## K2CN2 (space group C2/m)
PET-MAD-S 1.6 (machine-learned potential) results
cell volume (Z = 2): 179.2 Å³

## CsSnFBr2 (space group #11)
vdW-DF2 results
unit-cell volume: 346.0 Å³
number of atoms in the cell: 10

## Y6LuGaO (space group #216)
rMS-RPBEl results
unit-cell volume: 960.5 Å³
number of formula units Z: 4
volume per atom: 26.68 Å³

## Y2Ni (space group #62)
r²SCAN results
unit cell volume (Z = 4): 283.7 Å³

## hcp Re
GGA-PBE results
unit cell volume: 29.86 Å³
number of atoms in the cell: 2

## CsCe2S6 (space group #38)
r2SCAN+rVV10 results
volume of the unit cell: 502.4 Å³
number of formula units Z: 2

## PtPdHgIn (space group #47)
optPBE-vdW results
cell volume: 73.53 Å³
number of formula units Z: 1

## CsMoO2F3 (space group #74)
HSE results
volume of the conventional unit cell (28 atoms): 537.6 Å³

## antifluorite Sr2Si
r2SCAN+rVV10 results
volume of the conventional unit cell (12 atoms): 439.1 Å³
volume per atom: 36.59 Å³

## PdPtNi2Ge2 (space group P21/m)
GGA-PBEsol results
unit cell volume: 160.2 Å³
number of atoms in the cell: 12
volume per atom: 13.35 Å³

## Ca6Mg21Si2 (space group #160)
r²SCAN results
volume of the unit cell (hexagonal axes): 2205 Å³
number of formula units Z: 3

## Ti3HfCN3 (space group P4/mmm)
PET-OMat-S (machine-learned potential) results
volume of the unit cell (Z = 1): 83.15 Å³

## Y16Al15TiO48 (space group #2)
r2SCAN0 results
unit cell volume: 808.0 Å³
number of formula units Z: 1
volume per atom: 10.10 Å³

## Sn2Se3 (space group #62)
HSE06+D3 results
unit-cell volume: 501.8 Å³
number of formula units Z: 4

## Rb2CoNiF6 (space group #123)
PBE+U results
volume of the unit cell (10 atoms): 143.8 Å³
volume per atom: 14.38 Å³

## LiLuZn (space group #189)
HSE results
volume of the conventional unit cell: 186.9 Å³
number of formula units Z: 3

## La2Zn2In (space group #127)
GGA-PBEsol results
cell volume V: 244.4 Å³
number of formula units Z: 2

## SnGe5Si2 (space group #156)
PW91 results
unit-cell volume (8 atoms): 194.5 Å³

## Dy2Ru3Ga9 (space group #63)
r²SCAN results
unit cell volume: 925.1 Å³
number of atoms in the cell: 56

## HfMoSi (space group Pnma)
r2SCAN+rVV10 results
unit cell volume: 196.1 Å³
number of atoms in the cell: 12

## PAsO4 (space group #63)
r2SCAN+D3(BJ)-ATM results
unit cell volume: 288.2 Å³
number of atoms in the cell: 24
volume per atom: 12.01 Å³

## LiCuCl2 (space group #156)
GGA-PBE results
cell volume V (4 atoms): 81.62 Å³
volume per atom: 20.41 Å³

## TiSiO4 (space group #51)
rigid-ion Morse (force field) results
unit cell volume (Z = 2): 239.8 Å³

## BaCaAu4In2 (space group #166)
r²SCAN results
cell volume (hexagonal axes): 600.2 Å³
number of formula units Z: 3

## KAgMn3Se4 (space group Cmm2)
r2SCAN+rVV10 results
cell volume V (Z = 4): 968.0 Å³

## kozyrevskite (Cu4O(AsO4)2)
r2SCAN+U results
unit cell volume (Z = 4): 734.4 Å³

## W2MoRu (space group #225)
PET-OMAD-S (machine-learned potential) results
unit cell volume: 241.2 Å³
number of atoms in the cell: 16

## Ra2Si (space group #62)
HSE results
cell volume V (Z = 4): 508.0 Å³

## IrAl3 (space group #166)
GGA-PBEsol results
unit cell volume (hexagonal axes): 180.8 Å³
number of formula units Z: 3

## Mo3VSi4 (space group #47)
GGA-PBEsol results
unit cell volume (Z = 1): 109.8 Å³

## Na2TeO4 (space group #60)
r2SCAN+rVV10 results
unit cell volume: 355.9 Å³
number of formula units Z: 4
volume per atom: 12.71 Å³

## Nb2CN (space group #187)
PET-OMAD-S (machine-learned potential) results
conventional cell volume (Z = 1): 43.91 Å³